PBE+D3(BJ) gives Zr2S3Te (P3m1) a unit cell volume of 139.9 Å³ and a number of formula units Z of 1.
RPBE gives Tl3VS4 (I-43m) a unit cell volume of 494.7 Å³ and a number of atoms in the cell of 16.